First-principles data

formula & symmetry & case & method & remark & result & expt. \\
\hline
HfNi2Si2 & I4/mmm & -0.5% uniaxial strain along [110] & PBEsol+DMFT & - & maximum dynamically screened moment of a d shell in the paramagnetic state 0.055 μ_B; maximum instantaneous local moment of a d shell 0.963 μ_B; quasiparticle mass enhancement 1.138 & - \\
S₂Sb & C2/m & - & r2SCAN+rVV10 & - & stiffness matrix element C11 97.6 GPa; stiffness matrix element C12 30.7 GPa; stiffness matrix element C13 21.1 GPa; stiffness matrix element C22 85.9 GPa; stiffness matrix element C23 15.5 GPa; stiffness matrix element C33 26.9 GPa & - \\
Br₂Cl₄Rb₂Ti & I4/mmm & - & LDA & - & average volume per atom 25.9 A^3/atom & - \\
SrLaPd2Sb2 & P-3m1 & - & HSE06 & - & incompressibility 69 GPa & - \\
AuTe₃TlU & P2₁/m & - & HSE06 & - & theoretical E_g^dir 0.43 eV & - \\
C16H17NO6 & P-1 & - & r2SCAN+rVV10 & - & ⟨q_Bader⟩(C) 0.26 e; ⟨q_Bader⟩(H) 0.07 e; ⟨q_Bader⟩(O) -0.94 e; ⟨q_Bader⟩(N) 0.38 e & - \\
NNi₆Pd₂ & Fm3̄m & - & r2SCAN & - & imaginary part of the interband dielectric function at 0.5 eV 101; imaginary part of the interband dielectric function at 0.75 eV 61; imaginary part of the interband dielectric function at 1 eV 50; imaginary part of the interband dielectric function at 1.25 eV 39; imaginary part of the interband dielectric function at 1.5 eV 35; imaginary part of the interband dielectric function at 2 eV 23 & - \\
InNbB2O6 & Pmn21 & - & r2SCAN & signs depend on the cell's orientation & electronic part of the linear electro-optic coefficient r51 -1.32 pm/V; electronic part of the linear electro-optic coefficient r33 -0.45 pm/V; electronic part of the linear electro-optic coefficient r42 0.05 pm/V; electronic part of the linear electro-optic coefficient r23 0.04 pm/V; electronic part of the linear electro-optic coefficient r13 -1.26 pm/V & - \\
a-SiLaAlOxNy (Si:La:Al = 81:14:5, O:N = 44:56) & - & - & r2SCAN+rVV10 & a learned potential made the glass; this method failed its lab check; its conductivities tend to be low & AF thermal conductivity at 600 K 1.21 W/(m K) & - \\
K₂O₇P₂Zn & P4₂/mnm & - & HSE06 & - & theoretical E_g^dir 6.26 eV; theoretical band gap including spin-orbit coupling 6.26 eV & - \\
ordered Mg₀.₂₅Zn₀.₇₅O & Pmn2₁ & (210) surface & r2SCAN+rVV10 & - & surface ionization potential (semilocal DFT) 6.12 eV; surface electron affinity (semilocal DFT) 4.21 eV & - \\
diamond cubic Si & Fd-3m & Sb on Si's site & HSE06 & further charges may be stable & transition level ε(0/+1) measured from the VBM 1.12 eV; transition level ε(0/+1) measured down from the CBM 0.03 eV & Si (Fd-3m): defect level above the valence band = 1.07 eV (for Sb, donor); Si (diamond, Fd-3m): defect level below the conduction band = 0.043 eV (for Sb, donor) \\
Ba₂IrO₆ & P6₃mc & - & r2SCAN & - & logarithmic derivative of the magnetic moment with respect to volume 0.04; bulk modulus under hydrostatic loading 75.1 GPa & - \\
AlB₅Li₂O₁₀ & P2₁/c & - & r2SCAN & - & electron density-of-states effective mass 0.62 m_e; 300 K effective density of conduction-band states N_C 1.2e+19 cm^-3; energy separation between the two lowest conduction bands 0.30 eV; valence-band hole effective mass 9.2 m_e; valence band DOS mass 8.2 m_e; N_v at room temperature 5.9e+20 cm^-3 & - \\
Br₆CdCs₂V & Fm3̄m & - & r2SCAN+U+rVV10 shifted to the HSE06 gap & - & direct absorption coefficient at 589 nm 0.00 per μm; maximum theoretical PV efficiency for a 0.5-micrometer-thick absorber (direct absorption only) 0.7 % & - \\
CoO₆TeTi & P3̄1c & - & r2SCAN+U & - & E above hull 51 meV per atom; volumetric mass density 5.47 g/cc; heat of formation with spin-orbit effects included -1.880 eV atom⁻¹ & - \\